FeGaPb (F-43m) by HSEsol (remark: not the ground state) => cell volume V (Z = 4) 241.6 Å³
BaCaZnCd (F-43m) by DFT (PBEsol) => cell volume V (16 atoms) 476.3 Å³
InGaN2 (P3m1) by HSE06 hybrid DFT => cell volume V 53.52 Å³, number of formula units Z 1, volume per atom 13.38 Å³
La2Si3O9 (P-1) by r2SCAN+rVV10 => cell volume V (28 atoms) 416.4 Å³